First-principles data

Compound & Symmetry & Theory & Result \\
\hline
trigonal Hf2ZrTiN4 & P3m1 & r²SCAN & unit-cell volume 89.78 Å³; number of atoms in the cell 8 \\
rhombohedral NaSn2S & R-3m & r²SCAN+rVV10 & unit-cell volume (hexagonal axes) 725.0 Å³; number of atoms in the cell 24 \\
orthorhombic Sr2Zn3Ge & Pmm2 & r²SCAN & unit-cell volume 150.1 Å³; number of formula units Z 1; volume per atom 25.01 Å³ \\
orthorhombic MgRh4Al3 & Cmmm & r²SCAN & unit-cell volume 215.6 Å³; number of formula units Z 2 \\
C15 Cr2Zr & - & r²SCAN & unit-cell volume 356.8 Å³; number of atoms in the cell 24 \\
orthorhombic RuIr3 & Fmmm & mBEEF & unit-cell volume 215.8 Å³; number of formula units Z 4 \\
Y12Co6Bi & Im-3 & r²SCAN & unit-cell volume (38 atoms) 929.5 Å³ \\
monoclinic Ga3SeS2 & C2/m & SevenNet-l3i5+D3(BJ) (machine-learned potential) & unit-cell volume (Z = 4) 541.8 Å³; volume per atom 22.58 Å³ \\
rhombohedral Fe2Sb3 & R-3c & r²SCAN & unit-cell volume (hexagonal axes, Z = 6) 626.1 Å³; volume per atom 20.87 Å³ \\
tetragonal Cu3AsO4 & I-42m & HSE06+D3 & unit-cell volume (Z = 2) 189.3 Å³ \\
Mg8PtMo15O56 & P1 & HSE & unit-cell volume 1320 Å³; number of atoms in the cell 80 \\
cubic Mg3Ni20B6 & Fm-3m & r²SCAN & unit-cell volume 1145 Å³; number of atoms in the cell 116 \\
C24H16Cl4Cu2FeN8 & P-1 & r²SCAN+rVV10 & unit-cell volume (Z = 1) 620.4 Å³ \\
tetragonal AgAl3Bi2Se2 & P-4m2 & r²SCAN & unit-cell volume (8 atoms) 226.2 Å³ \\
rhombohedral MgMoN2 & R-3m & SevenNet-0 (machine-learned potential) & unit-cell volume (hexagonal axes) 119.1 Å³; number of atoms in the cell 12 \\
beta-Pb3P2O8 & - & GGA-PBEsol & unit-cell volume (hexagonal axes, 39 atoms) 520.4 Å³ \\